Simulation summary

| crystal | symmetry | system | measured | method | remark | result |
|---|---|---|---|---|---|---|
| HfCuRhIn | F-43m | - | - | SG4 | - | density of electronic states g(E) within roughly 0.2 eV on either side of the Fermi level 0.600 states/eV per atom; average band velocity magnitude at EF 4.231 10⁵ m/s; unscreened plasma energy averaged over polarisation directions 4.270 eV; bulk resistivity × MFP, directional mean 12.16 10⁻¹⁶ Ω m² |
| NaSnS2 | R-3m | - | a = 3.69 Å (trigonal structure) | r2SCAN | - | ρ 3.885 g/cm3; mean nearest-neighbour distance 2.766 Å; cell parameter a 3.872 Å; cell length c 20.33 Å; avg. NN distance at the Sn site (6 neighbors) 2.726 Å |
| CuAu2Zn6 | C2/m | - | - | r2SCAN | - | absorption cross section per unit volume of a small sphere in water from 400 to 700 nm 12 μm²/μm³; absorption cross section per unit volume of a small sphere in water from 700 to 1350 nm 2.4 μm²/μm³ |
| LaTaTcO6 | P1 | - | - | r2SCAN, by a search for non-collinear orders | - | total magnetic moment allowing for noncollinear order 0.00 μB per formula unit |
| Bi2O3 | Pbca | - | Bi2O3 (β (tetragonal)): Young's modulus 90 GPa (490 nm film on fused quartz, (021) oriented, nanoindentation) | PBEsol | - | modulus of rigidity (G) 21 GPa; Young's modulus of elasticity 49 GPa |
| MnNiRuAl | F-43m | - | - | r2SCAN | - | imaginary part of the interband dielectric function at 3 eV 16; imaginary part of the interband dielectric function at 5 eV 7.9 |
| Na2LiCe3S6 | C2/m | - | - | r2SCAN | - | E_f -2.1 eV/atom |
| SnO2(110) [P42/mnm] with a Zn(0001) [P63/mmc] overlayer | - | - | - | r2SCAN+rVV10 | - | d_min (film–substrate) 1.95 Å; interface dipole Δ -1.78 eV |
| BaLaAuSi3 | Fmmm | - | - | r2SCAN | - | 11 component of the elastic stiffness tensor in Voigt notation 166 GPa; 12 component of the elastic stiffness tensor in Voigt notation 41.6 GPa; 13 component of the elastic stiffness tensor in Voigt notation 45.9 GPa; 22 component of the elastic stiffness tensor in Voigt notation 109 GPa; 23 component of the elastic stiffness tensor in Voigt notation 43.3 GPa; 33 component of the elastic stiffness tensor in Voigt notation 156 GPa |
| HfHTeCl | R3m | - | - | r2SCAN | - | r2SCAN-calculated gap in the absence of spin-orbit effects 1.92 eV |
| PbCdS2 | P3m1 | at 1 GPa | - | rSCAN | - | calculated E_gap 1.4 eV |
| MnTi3Se6 | R-3 | - | - | HSE06 | - | calculated Eg^dir 0.90 eV |
| La3GaCrS7 | P63 | - | - | r2SCAN | - | energy above the convex hull 0.0 meV/atom; E_coh 5.16 eV/atom; ρ 4.60 g/cm3 |
| CuMnZrS4 | Imma | - | - | r2SCAN | - | avg. on-site spring constant k of Cu 72 N/m; avg. on-site spring constant k of Mn 104 N/m; avg. on-site spring constant k of Zr 134 N/m; avg. on-site spring constant k of S 119 N/m |
| NaBaBO3 | C2/m | - | - | r2SCAN | without LO-TO splitting | maximum zone-center phonon frequency (no LO-TO splitting) 1229 cm-1 |
| zinc-blende aluminum phosphide | - | - | - | GFN1-xTB (tight binding) | - | atomic volume 22 Å³/atom |